DFT results

Within r2SCAN+rVV10, NbI2Cl2 in Immm is found to have a cell volume V (20 atoms) of 603.4 Å³.
Within DFT-PBEsol, HgTlBr3 in Pm-3m is found to have a volume of the unit cell (Z = 1) of 162.9 Å³.
Within PBE+D3(BJ), MoWSe4 in P-3m1 is found to have a unit cell volume of 237.5 Å³ and a number of atoms in the cell of 12.
Within DFT-r2SCAN, HfO2 in Pbcn is found to have a unit-cell volume (12 atoms) of 145.2 Å³ and a volume per atom of 12.10 Å³.
Al3GeSeS in P3m1 was studied in DFT-r2SCAN, where its unit cell volume equals 142.1 Å³ and its number of atoms in the cell equals 6.
Na2NiBeGa4As3 in R3m was studied in DFT-r2SCAN, where its cell volume (hexagonal axes, 33 atoms) equals 629.3 Å³.
Within DFT-HSE06, ZnCuCoSr in R3m is found to have a cell volume (hexagonal axes, 12 atoms) of 265.1 Å³.
Within PET-OMat-S (machine-learned potential), Al2InPAs2 in I-4m2 is found to have a cell volume V (12 atoms) of 292.4 Å³ and a volume per atom of 24.37 Å³.
Within DFT-r2SCAN, InZn3CuS5 in P1 is found to have a volume of the unit cell (Z = 2) of 404.4 Å³.
Within DFT-PBEsol, LiBaSi in P63/mmc is found to have a unit cell volume of 164.4 Å³ and a number of formula units Z of 2.
CdAu2SiTe4 in I-42m was studied in PET-OMat-S (machine-learned potential), where its unit cell volume equals 510.0 Å³, its number of atoms in the cell equals 16 and its volume per atom equals 31.87 Å³.
Within SCAN+rVV10, NaCl-type InSe is found to have a unit-cell volume (Z = 4) of 199.3 Å³ and a volume per atom of 24.92 Å³.
ZnSiO3 in Ibam was studied in PET-OMat-S (machine-learned potential) (remark: doubtful: a label or description may not fit the structure that was computed), where its conventional cell volume equals 576.6 Å³, its number of atoms in the cell equals 40 and its volume per atom equals 14.41 Å³.
Within r2SCAN+U+rVV10, 2H-BaNiO3 in P63/mmc is found to have a unit-cell volume (10 atoms) of 130.0 Å³ and a volume per atom of 13.00 Å³.
Sn2AlTi9CsSb4 in P-6m2 was studied in r2SCAN+rVV10, where its volume of the unit cell equals 396.3 Å³, its number of formula units Z equals 1 and its volume per atom equals 23.31 Å³.
Within r2SCAN+U, V3Sr5O13 in P-3 is found to have a conventional cell volume (Z = 2) of 638.8 Å³.
CdPb4S4Te in I4/m was studied in DFT-HSE06, where its unit cell volume equals 542.6 Å³, its number of atoms in the cell equals 20 and its volume per atom equals 27.13 Å³.
Within r2SCAN+rVV10, BaCo2O3 in P2/m is found to have a conventional cell volume of 86.83 Å³ and a number of atoms in the cell of 6.
InI in Cmcm was studied in revPBE, where its volume of the unit cell (Z = 4) equals 331.8 Å³ and its volume per atom equals 41.47 Å³.
B2 MoW was studied in DFT-r2SCAN, where its unit-cell volume equals 31.52 Å³ and its number of formula units Z equals 1.
Within DFT-PBEsol, GeS2 in P3221 is found to have a unit cell volume (Z = 3) of 204.3 Å³.
Within DFT-r2SCAN, Ti8MoAl2 in C2/m is found to have a unit-cell volume (Z = 2) of 368.7 Å³.
ZrHfCa2O6 in P42/n was studied in DFT-r2SCAN, where its cell volume V equals 518.8 Å³, its number of formula units Z equals 4 and its volume per atom equals 12.97 Å³.
KB2C4N in P-1 was studied in r2SCAN+rVV10, where its unit cell volume equals 413.4 Å³ and its number of formula units Z equals 4.